Calculated properties

Y6Sb2PTe3 in C2/m; r2SCAN+rVV10; shortest Y–P distance: 2.75 Å; shortest Y–Sb distance: 3.00 Å; shortest Y–Te distance: 3.06 Å